Simulation summary

Task: estimate the r²SCAN with HSE06's shift result for melt-quenched amorphous silicon boron zirconium oxynitride (B/(Si+B+Zr) = 0.16, Zr/(Si+B+Zr) = 0.09, N/(N+O) = 0.25) (remark: a learned potential made the glass).
Answer: calculated optical band gap E_g from the Tauc plot 4.587 eV and index of refraction at 633 nm 1.664

Q: What does r2SCAN meta-GGA give for Y2ZnAl [P4/mmm, no. 123]?
A: The N(E) within ~0.2 eV of E_F is 0.536 states/eV per atom and the mean magnitude of the group velocity on the Fermi surface is 3.910 10⁵ m/s.

Q: What does r²SCAN0 give for PbAlO(BO3) [Pnma]?
A: The calculated bandgap energy is 5.09 eV.

Task: estimate the r²SCAN+rVV10 result for Cs2Cu2TiSe4 [P42/mcm, no. 132] (T = 300 K).
Answer: percentage ratio of third-order to harmonic forces under classical thermal sampling 22, percentage contribution of four-phonon processes to the scattering of heat-carrying phonons 13 and percentage contribution of tunneling to thermal conductivity 6

Q: What does r²SCAN+rVV10 give for niobium replacing germanium in LiNbO3-type ZnGeO3 [R3c, no. 161] (1-in-8 replacement)?
A: The total spin magnetic moment of the cell is 0.926 μ_B and the maximum site-projected spin moment is 0.481 μ_B.

Task: estimate the r²SCAN+rVV10 with HSE06 band edges result for tetragonal TiAl3(112) on top of monoclinic Nb2O5(100) (remark: this method failed a lab check: a barrier's change between two metals on one substrate).
Answer: electron injection barrier 0.27 eV and hole injection barrier 3.84 eV

Task: estimate the evGW@r²SCAN result for ScGaAlN3 [Imm2, no. 44] (at 7.5 gigapascals).
Answer: calculated bandgap energy 3.52 eV

Task: estimate the r2SCAN meta-GGA result for Zn3S2Se [R3m, no. 160].
Answer: unit-cell edge length a 3.872 angstrom, c lattice constant 28.57 angstrom, density ρ 4.556 g/cm³ and mean NN distance 2.351 angstrom